{"compound": "cubic Y3Al5O12 (110) on cubic BaSnO3 (110)", "method": "r2SCAN+rVV10 with HSE06 band edges", "VBM of Y3Al5O12 relative to BaSnO3 [eV]": -0.179, "CBM of Y3Al5O12 relative to BaSnO3 [eV]": 3.48}
{"compound": "GeO (germanous oxide)", "space_group": "Pmn21, orthorhombic", "system": "electrons", "method": "r2SCAN + SOC", "thermoelectric power at 300 K and a carrier density of 1e+18 cm⁻³ [μV/K]": -514, "thermoelectric power at 300 K and a carrier density of 1e+19 cm⁻³ [μV/K]": -320, "thermoelectric power at 300 K and a carrier density of 1e+20 cm⁻³ [μV/K]": -146, "thermoelectric power at 300 K and a carrier density of 1e+21 cm⁻³ [μV/K]": -36}
{"compound": "Li7Ag5Sc4Sn4O20", "space_group": "C2/m, monoclinic", "method": "r2SCAN+rVV10", "bulk modulus K [GPa]": 107}
{"compound": "Mn3ZnS2Te2", "space_group": "Pm, monoclinic", "method": "GGA-PBEsol", "formation enthalpy [eV/atom]": -0.31}